Simulation summary

Formula, Space group, Method, Remark, K/G, Longitudinal wave speed c_L [km s⁻¹], Transverse sound velocity [km s⁻¹], Average speed of sound [km s⁻¹], T_D [K], Minimum lattice contribution to the thermal conductivity [W/m-K]
Cu4 Ni1 Sc5, "P4/mmm, tetragonal", r2SCAN meta-GGA, "metallic, and in good metals electrons carry most of the heat", 2.24, 5.45, 2.88, 3.22, 376, 0.96
thiospinel CuTi2S4, -, r2SCAN meta-GGA, "metallic, and in good metals electrons carry most of the heat", 2.44, 6.34, 3.26, 3.65, 417, 1.1